{"formula": "PtNiRuTa", "sg": "#47", "xc": "r2SCAN meta-GGA", "cell volume V [Å³]": 56.38, "number of atoms in the cell": 4, "volume per atom [Å³]": 14.09}
{"formula": "TiFe4Zn", "sg": "F-43m", "xc": "SevenNet-l3i5 (machine-learned potential)", "cell volume V [Å³]": 299.2, "number of formula units Z": 4}
{"formula": "GeIrO4", "sg": "P2/m", "xc": "r2SCAN meta-GGA", "cell volume V [Å³]": 140.9, "number of atoms in the cell": 12, "volume per atom [Å³]": 11.74}
{"formula": "CuAgCl2", "sg": "#156", "xc": "DFT (PBEsol)", "cell volume V [Å³]": 85.72, "number of atoms in the cell": 4}
{"formula": "Pb3Y2O2", "sg": "#139", "xc": "r2SCAN meta-GGA", "cell volume V [Å³]": 309.0, "number of atoms in the cell": 14}
{"formula": "SnY4Te4", "sg": "#12", "xc": "DFT (PBEsol)", "cell volume V (18 atoms) [Å³]": 563.1}
{"formula": "weberite-type AlNiNa2F7", "xc": "DFT (PBEsol)", "cell volume V [Å³]": 518.0, "number of formula units Z": 4, "volume per atom [Å³]": 11.77}
{"formula": "NbZrCN", "sg": "#123", "xc": "PET-OMat-S (machine-learned potential)", "cell volume V (4 atoms) [Å³]": 47.31}
{"formula": "SnRhZrLi", "sg": "#216", "xc": "SevenNet-l3i5 (machine-learned potential)", "cell volume V (16 atoms) [Å³]": 272.0, "volume per atom [Å³]": 17.00}
{"formula": "ordered PbSe0.25S0.75", "sg": "#221", "xc": "MACE-MPA-0 (machine-learned potential)", "cell volume V (8 atoms) [Å³]": 224.4}
{"formula": "Pa2SrO6", "sg": "#12", "xc": "r2SCAN meta-GGA", "cell volume V [Å³]": 494.6, "number of formula units Z": 4}
{"formula": "cubic caesium tin chloride", "xc": "DFT (PBEsol)", "cell volume V [Å³]": 168.4, "number of atoms in the cell": 5, "volume per atom [Å³]": 33.68}
{"formula": "MgSrO2", "sg": "#123", "xc": "DFT (PBEsol)", "cell volume V (4 atoms) [Å³]": 55.22, "volume per atom [Å³]": 13.80}
{"formula": "lithium niobate-type zinc metagermanate", "xc": "mBEEF", "cell volume V (hexagonal axes, Z = 6) [Å³]": 287.3}
{"formula": "KNaLiAu3P2", "sg": "R3m", "xc": "AM05", "cell volume V (hexagonal axes) [Å³]": 529.6, "number of formula units Z": 3, "volume per atom [Å³]": 22.07}
{"formula": "Ti3ZrSi2Ge2", "sg": "#47", "xc": "DFT (PBEsol)", "cell volume V [Å³]": 126.6, "number of atoms in the cell": 8}
{"formula": "B1 zinc monoxide", "xc": "SevenNet-l3i5 (machine-learned potential)", "cell volume V (8 atoms) [Å³]": 81.63, "volume per atom [Å³]": 10.20}
{"formula": "In3BeZr5", "sg": "#193", "xc": "r2SCAN meta-GGA", "cell volume V [Å³]": 379.6, "number of atoms in the cell": 18}
{"formula": "SnFeMnSe3", "sg": "#63", "xc": "r²SCAN+rVV10", "cell volume V [Å³]": 518.2, "number of atoms in the cell": 24}
{"formula": "hexagonal NiSe", "sg": "P63/mmc", "xc": "DFT (PBE)", "cell volume V [Å³]": 61.96, "number of formula units Z": 2}
{"formula": "ZrSi5N8", "sg": "#82", "xc": "PET-OMAD-S (machine-learned potential)", "cell volume V (28 atoms) [Å³]": 295.6}
{"formula": "Sc3Ag2Cu", "sg": "P-3m1", "xc": "r²SCAN+rVV10", "cell volume V (Z = 2) [Å³]": 225.1, "volume per atom [Å³]": 18.76}
{"formula": "Co3InN", "sg": "Pm-3m", "xc": "DFT-LDA", "cell volume V [Å³]": 52.86, "number of atoms in the cell": 5}
{"formula": "Cd3PbSnSe2Te3", "sg": "C2", "xc": "PET-OMAD-S (machine-learned potential)", "cell volume V (40 atoms) [Å³]": 1080}